DFT results

r2SCAN run on Au1 Fe1 Ti2 in P4/mmm, no. 123 finished: average Bader charge of Ti = 1.29 e, average Bader charge of Fe = -1.19 e, average Bader charge of Au = -1.39 e
r2SCAN run on Au2 Pd1 Y3 in P4/mmm, no. 123 finished: average Bader charge of Y = 1.71 e, average Bader charge of Pd = -1.68 e, average Bader charge of Au = -1.72 e